Li2PbCeCl8 (#2) was studied in r²SCAN+rVV10, where its electric field gradient Vzz at Ce equals 9.98 ×10²¹ V/m² and its asymmetry parameter η of the Ce EFG tensor equals 0.27.
CaGeO3 (C2/c) was studied in r²SCAN, where its electric field gradient Vzz at Ge equals -12.2 ×10²¹ V/m², its asymmetry parameter η of the Ge EFG tensor equals 0.50, its size of the Ge NMR quadrupolar coupling CQ equals 58.0 MHz and its highest ν_NQR(Ge) equals 9.47 MHz.